Calculated properties

Within DFT-r2SCAN, diffusion of interstitial gold in rock-salt magnesia (1- charge state) is found to have a migration barrier (in all three dimensions) of 0.95 eV.
Within DFT-r2SCAN, diffusion of interstitial boron in orthorhombic disilicon dinitride oxide (3+ charge state) is found to have a migration barrier (along [0 0 1]) of 1.48 eV, a upper bound on the migration barrier (within the (1 0 0) plane) of 1.91 eV and a upper bound on the migration barrier (in all three dimensions) of 2.34 eV.
Hf migration by the interstitial mechanism in SiC (4H, charge +4) was studied in DFT-r2SCAN (remark: this method missed its lab check), where its migration barrier (within the (0 0 1) plane) equals 2.25 eV.
Diffusion of silicon-site oxygen via silicon vacancies in diamond-cubic silicon (neutral charge state, unpaired electrons: 2) was studied in RPA+ on HSE06's orbitals (remark: If the spin changes on the way, to 0 unpaired electrons, the barrier in r2SCAN could be as low as 1.97 eV; If the spin changes on the way, to 0 unpaired electrons, the barrier in HSE06 could be as low as 2.16 eV; In r2SCAN, in the smaller cell, this record's own spin lies at only 1.89 eV at the highest saddle of the path with 0 unpaired electrons; The program warned of gap_may_close and lost_moment; this method missed its lab check), where its migration barrier (in all three dimensions) equals 2.31 eV.
Within r2SCAN+U on a learned potential's paths, migration of the oxygen vacancy in Sr3LaMn2W2O12 (P1) (ion charge: -2, path: the easiest) is found to have a migration barrier of 1.12 eV.
Diffusion of interstitial zirconium in ordered zinc-blende InGaAs2 (2+ charge state) was studied in DFT-r2SCAN, where its migration barrier (within the (0 0 1) plane) equals 1.07 eV and its upper bound on the migration barrier (in all three dimensions) equals 1.32 eV.
C migration by the interstitial mechanism in SiGe (ordered zinc-blende, charge 0) was studied in CCSD(T) embedded in RPA+ (remark: The region's orbitals weren't clearly set apart from the rest in both structures, so the two regions may not be alike; The program warned of embedding_orbital_count_uncertain), where its migration barrier (in all three dimensions) equals 0.80 eV.
Mg migration by the interstitial mechanism in SnO2 (rutile, charge +2) was studied in CCSD(T) embedded in RPA+ (remark: this method missed its lab check), where its migration barrier (along [0 0 1]) equals 0.29 eV.
Within DFT-r2SCAN, diffusion of interstitial zinc in rhombohedral yttrium oxyfluoride (2+ charge state) is found to have a migration barrier (within the (0 0 1) plane) of 2.62 eV and a upper bound on the migration barrier (in all three dimensions) of 3.12 eV.
Diffusion of oxygen-site sulfur via oxygen vacancies in α-quartz silicon dioxide (neutral charge state) was studied in DFT-r2SCAN (remark: At the highest saddle the closed shell isn't the lowest electronic state), where its migration barrier (along [0 0 1]) equals 5.04 eV, its top of the highest hop in which the guest moves equals 4.12 eV and its upper bound on the migration barrier (in all three dimensions) equals 5.31 eV.
Within DFT-r2SCAN, diffusion of interstitial silicon in corundum aluminium oxide (4+ charge state) (remark: r2SCAN's barrier changed by +0.51 eV from the smaller supercell to the larger, so it may not be converged in the cell's size; this method missed its lab check) is found to have a migration barrier (in all three dimensions) of 3.23 eV.
Within RPA+ on HSE06's orbitals, diffusion of interstitial copper in rutile titania (1+ charge state) (remark: this method missed its lab check) is found to have a migration barrier (along [0 0 1]) of 0.09 eV.